Formula  Theory  Valence spin splitting [meV]  Valence spin splitting coefficient α [eV Å]  Conduction spin splitting [meV]  Conduction spin splitting coefficient α [eV Å]
weberite-type InMgAg2F7  r²SCAN + spin-orbit coupling  0.00  0.00  0.00  0.00